Boltzmann transport at a constant relaxation time (r2SCAN's bands fitted to HSE06's, with spin-orbit coupling) predicts that BiGeTe3 (#148) (temperature: 900, bands: hse06, doping: 20) has a Seebeck coefficient at 900 K and an electron concentration of 10²⁰ cm⁻³ in the constant relaxation time approximation of -127 μV/K, an electron conductivity effective mass m*c (n = 10²⁰ cm⁻³, T = 900 K) of 0.34 m0, a Nv*K* for electrons (n = 10²⁰ cm⁻³, T = 900 K) of 1.0, a power factor S²σ at optimal electron doping at 900 K for a relaxation time of 10 fs of 14.6 μW/(cm K²), a maximum n-type power factor along the best axis at 900 K (τ = 10 fs) of 19.8 μW/(cm K²) and a best-to-worst-axis S²σ ratio at 900 K, at the electron concentration that maximises the best-axis S²σ of 4.6.